r²SCAN+rVV10 gives Sr2LaIn2Sb4 [C2/m] a DOS at the Fermi level (SOC included) of 0.48 per eV per atom.
r²SCAN+rVV10 predicts that Fr2TlBiCl6 [P21/c] has a distance to the convex hull of 12 meV atom⁻¹, a density of 4.94 g/cm^3 and a formation enthalpy with spin-orbit coupling of -1.643 eV atom⁻¹.
DFT (r2SCAN) gives Y2Ni4ZnGa3 [P-4m2] a ρ × λ (worst axis) of 17.8 ×10⁻¹⁶ Ω m².
r²SCAN+D4 predicts that the (01-15) surface of PtP2 [R-3m] has a workfunction of 5.25 eV.
r²SCAN+U gives NiMn4O8 [C2/m] (at 600 K) a cutoff frequency for 50% of the phonon heat transport of 86 1/cm and a cutoff frequency for 90% of the phonon heat transport of 332 1/cm.
DFT (r2SCAN) predicts that BaAu2Ge [I-4m2] has a L* value of 75, an a* of -3, a colour coordinate b* of 0.00 and a C* (CIELAB color) of 3.
DFT (r2SCAN) predicts that Ag5BiS5 [C2/m] has a G-modulus of 19.7 GPa, a Young's modulus of 52.2 GPa, a Poisson's ratio (μ) of 0.32, a density of 6.59 g/cm^3, a B of 46.2 GPa and a universal anisotropy index A^U of 1.3.
DFT (r2SCAN) gives Y3Ru2Ge2 [Pbcm] an average volume per atom of 20.6 Å^3/atom.